Computed values

According to phonons at Γ and the response to a field (r2SCAN), rhombohedral lanthanum tungsten nitride (temperature: 600, bands: hse06, carriers: holes, doping: 19) has a total (electronic + ionic) dielectric constant passed to AMSET of 73.5 and an effective polar optical phonon energy ħω_po of 67 meV. At the phonons at Γ and the response to a field (r2SCAN+rVV10) level, chalcopyrite GaInP2 (#122) (temperature: 300, bands: hse06, carriers: holes, doping: 19) shows a total (electronic + ionic) dielectric constant passed to AMSET of 12.1 and an effective polar optical phonon energy ħω_po of 44 meV.